Simulation summary

DFT (r2SCAN) gives LaTcNiSi<sub>2</sub> (#119) an electric field gradient V<sub>zz</sub> at La of -9.33 ×10²¹ V/m², a La quadrupolar asymmetry parameter η<sub>Q</sub> of 0.00, an unsigned quadrupole coupling constant (QCC) of La of 46.4 MHz, a maximum lanthanum nuclear quadrupole resonance (NQR) frequency of 9.95 MHz, an electric field gradient V<sub>zz</sub> at Tc of -0.43 ×10²¹ V/m² and a Tc quadrupolar asymmetry parameter η<sub>Q</sub> of 0.00.